First-principles data

At the r²SCAN with HSE06 band edges level, a V_Ba center in trigonal BaBiSbO6 (P-31c) (in equilibrium with the phases into which the crystal would decompose) shows an energy of formation for net charge +1 with the electron chemical potential at the VBM of 3.84 eV and an energy of formation for net charge -2 with the electron chemical potential at the VBM of 8.40 eV. According to r²SCAN with HSE06 band edges, a H_N center in alpha-silicon nitride (site 2a at 0 0 0.29, in the growth that favours it most) (remark: further charges may be stable) has an energy of formation for net charge +2 with the electron chemical potential at the VBM of 0.38 eV, an energy of formation for net charge +1 with the electron chemical potential at the VBM of 2.10 eV, an energy of formation for net charge 0 with the electron chemical potential at the VBM of 3.81 eV, an energy of formation for net charge -1 with the electron chemical potential at the VBM of 8.06 eV and an energy of formation for net charge -2 with the electron chemical potential at the VBM of 12.37 eV. According to r²SCAN with HSE06 band edges, a V_Sr center in beta-strontium orthosilicate (P2_1/c) (site 4e at 0.31 0.16 0.08, in the growth that favours it most) (remark: further charges may be stable) has an energy of formation for net charge +1 with the electron chemical potential at the VBM of 4.00 eV, an energy of formation for net charge 0 with the electron chemical potential at the VBM of 3.92 eV, an energy of formation for net charge -1 with the electron chemical potential at the VBM of 3.98 eV and an energy of formation for net charge -2 with the electron chemical potential at the VBM of 5.93 eV. According to r²SCAN with HSE06 band edges, a N_O center in α-PbO2-type germanium dioxide (in the growth that favours it most) has an energy of formation for net charge +3 with the electron chemical potential at the VBM of 0.23 eV, an energy of formation for net charge +2 with the electron chemical potential at the VBM of 0.48 eV, an energy of formation for net charge +1 with the electron chemical potential at the VBM of 1.50 eV, an energy of formation for net charge 0 with the electron chemical potential at the VBM of 2.55 eV and an energy of formation for net charge -1 with the electron chemical potential at the VBM of 5.42 eV. According to r²SCAN+rVV10 with HSE06 band edges, Y on Sb's site in YSbS3 (P21/m) (in the growth that favours it most) has an energy of formation for net charge 0 with the electron chemical potential at the VBM of 0.10 eV. According to r²SCAN+rVV10 with HSE06 band edges, a V_Cu center in monoclinic Cu2CdGeTe2Se2 (C2) (in the growth that favours it most) has an energy of formation for net charge 0 with the electron chemical potential at the VBM of 0.43 eV and an energy of formation for net charge -1 with the electron chemical potential at the VBM of 0.47 eV. At the r²SCAN with HSE06 band edges level, an Yb_Cu center in orthorhombic CuAlSeS (I2_12_12_1) (in the growth that favours it most) (remark: further charges may be stable) shows an energy of formation for net charge +1 with the electron chemical potential at the VBM of 0.47 eV, an energy of formation for net charge 0 with the electron chemical potential at the VBM of 2.82 eV and an energy of formation for net charge -1 with the electron chemical potential at the VBM of 5.12 eV. At the r²SCAN with HSE06 band edges level, an O_i center in monoclinic zinc oxysulfate (P2_1/m) (in the growth that favours it most) shows an energy of formation for net charge +1 with the electron chemical potential at the VBM of 1.93 eV, an energy of formation for net charge 0 with the electron chemical potential at the VBM of 3.10 eV, an energy of formation for net charge -1 with the electron chemical potential at the VBM of 5.87 eV and an energy of formation for net charge -2 with the electron chemical potential at the VBM of 9.00 eV. According to r²SCAN with HSE06 band edges, a V_F center in tetragonal Ba2InO3F (P4/nmm) (in the growth that favours it most) (remark: further charges may be stable) has an energy of formation for net charge +1 with the electron chemical potential at the VBM of -1.67 eV, an energy of formation for net charge 0 with the electron chemical potential at the VBM of 0.99 eV and an energy of formation for net charge -1 with the electron chemical potential at the VBM of 4.27 eV. At the r²SCAN with HSE06 band edges level, a Cl_O center in monoclinic Ga4TiO8 (C2/m) (site 4i at 0.44 0 0.08, in the growth that favours it most) (remark: further charges may be stable) shows an energy of formation for net charge +1 with the electron chemical potential at the VBM of -2.42 eV. According to r²SCAN with HSE06 band edges, N on S's site in HgBeS2 (I-42d) (in the growth that favours it most) has an energy of formation for net charge +1 with the electron chemical potential at the VBM of 2.77 eV and an energy of formation for net charge -1 with the electron chemical potential at the VBM of 3.98 eV. According to r²SCAN with HSE06 band edges, Mn on Ca's site in β-Ca2SiO4 (P21/c) (site 4e at 0.02 0.0 0.3, in the growth that favours it most) (remark: further charges may be stable) has an energy of formation for net charge +2 with the electron chemical potential at the VBM of -1.96 eV, an energy of formation for net charge -1 with the electron chemical potential at the VBM of 7.17 eV, an energy of formation for net charge -2 with the electron chemical potential at the VBM of 13.53 eV and an energy of formation for net charge -3 with the electron chemical potential at the VBM of 19.64 eV. According to r²SCAN with HSE06 band edges, a V_Ba center in rhombohedral Ba4Nb2TeO12 (R3m) (site 3a at 0 0 0.15, in the growth that favours it most) has an energy of formation for net charge +2 with the electron chemical potential at the VBM of 1.81 eV, an energy of formation for net charge +1 with the electron chemical potential at the VBM of 2.83 eV, an energy of formation for net charge -1 with the electron chemical potential at the VBM of 4.89 eV and an energy of formation for net charge -2 with the electron chemical potential at the VBM of 5.93 eV. According to r²SCAN with HSE06 band edges, As on Si's site in K6Si2O7 (P21/c) (in the growth that favours it most) has an energy of formation for net charge +1 with the electron chemical potential at the VBM of -1.63 eV, an energy of formation for net charge 0 with the electron chemical potential at the VBM of 1.95 eV and an energy of formation for net charge -1 with the electron chemical potential at the VBM of 5.02 eV. According to r²SCAN+rVV10 with HSE06 band edges, a V_S center in rhombohedral CsTmS2 (R-3m) (in the growth that favours it most) (remark: further charges may be stable) has an energy of formation for net charge +2 with the electron chemical potential at the VBM of -3.44 eV, an energy of formation for net charge +1 with the electron chemical potential at the VBM of -1.58 eV and an energy of formation for net charge 0 with the electron chemical potential at the VBM of 1.30 eV. According to r²SCAN with HSE06 band edges, Co on Li's site in Li3BO3 (P21/c) (site 4e at 0.01 0.23 0.48, in the growth that favours it most) has an energy of formation for net charge +3 with the electron chemical potential at the VBM of -2.10 eV, an energy of formation for net charge +2 with the electron chemical potential at the VBM of -2.58 eV, an energy of formation for net charge +1 with the electron chemical potential at the VBM of -1.85 eV, an energy of formation for net charge 0 with the electron chemical potential at the VBM of 1.89 eV, an energy of formation for net charge -1 with the electron chemical potential at the VBM of 7.46 eV and an energy of formation for net charge -2 with the electron chemical potential at the VBM of 14.10 eV. According to r²SCAN+rVV10 with HSE06 band edges, a V_Zr center in orthorhombic ZrGeTe4 (Cmc2_1) (in the growth that favours it most) has an energy of formation for net charge +1 with the electron chemical potential at the VBM of 2.02 eV, an energy of formation for net charge 0 with the electron chemical potential at the VBM of 1.15 eV, an energy of formation for net charge -1 with the electron chemical potential at the VBM of 1.95 eV, an energy of formation for net charge -2 with the electron chemical potential at the VBM of 2.06 eV, an energy of formation for net charge -3 with the electron chemical potential at the VBM of 3.12 eV and an energy of formation for net charge -4 with the electron chemical potential at the VBM of 3.98 eV. According to r²SCAN with HSE06 band edges, a Si_B center in cubic yttrium borohydride (Fm-3c) (in equilibrium with the phases into which the crystal would decompose) has an energy of formation for net charge +1 with the electron chemical potential at the VBM of -1.82 eV, an energy of formation for net charge 0 with the electron chemical potential at the VBM of 2.89 eV and an energy of formation for net charge -1 with the electron chemical potential at the VBM of 7.97 eV. At the r²SCAN with HSE06 band edges level, a V_Ca center in α-calcium fluoride (in the growth that favours it most) shows an energy of formation for net charge +1 with the electron chemical potential at the VBM of 3.56 eV, an energy of formation for net charge 0 with the electron chemical potential at the VBM of 4.74 eV, an energy of formation for net charge -1 with the electron chemical potential at the VBM of 6.28 eV and an energy of formation for net charge -2 with the electron chemical potential at the VBM of 8.21 eV. At the r²SCAN with HSE06 band edges level, a V_S center in monoclinic Cu6Zn3Sn3Se4S8 (Cm) (site 2a at 0.03 0 0.08, in the growth that favours it most) (remark: further charges may be stable) shows an energy of formation for net charge 0 with the electron chemical potential at the VBM of 1.20 eV. At the r²SCAN+rVV10 with HSE06 band edges level, a V_Rb center in monoclinic RbSb2 (C2/m) (in the growth that favours it most) shows an energy of formation for net charge 0 with the electron chemical potential at the VBM of 0.93 eV and an energy of formation for net charge -1 with the electron chemical potential at the VBM of 1.01 eV. According to r²SCAN+rVV10 with HSE06 band edges, a V_Te center in monoclinic Ag2CdGeTe2Se2 (C2) (in the growth that favours it most) (remark: further charges may be stable) has an energy of formation for net charge 0 with the electron chemical potential at the VBM of 1.73 eV. According to r²SCAN with HSE06 band edges, a H_i center in tetragonal Ag2BeSnS4 (I-4) (in the growth that favours it most) has an energy of formation for net charge +1 with the electron chemical potential at the VBM of 0.26 eV and an energy of formation for net charge -1 with the electron chemical potential at the VBM of 3.57 eV. At the r²SCAN with HSE06 band edges level, a S_O center in monoclinic bismuth oxide (P2_1/c) (site 4e at 0.07 0.13 0.82, in the growth that favours it most) (remark: further charges may be stable) shows an energy of formation for net charge +4 with the electron chemical potential at the VBM of -1.33 eV, an energy of formation for net charge +3 with the electron chemical potential at the VBM of -1.28 eV, an energy of formation for net charge +2 with the electron chemical potential at the VBM of -0.47 eV, an energy of formation for net charge +1 with the electron chemical potential at the VBM of 0.69 eV and an energy of formation for net charge 0 with the electron chemical potential at the VBM of 1.31 eV.